## PtCuAl3 (P2_1/m)
r²SCAN results
distance between the nearest copper and aluminum atoms: 2.49 Å
distance between the nearest platinum and aluminum atoms: 2.51 Å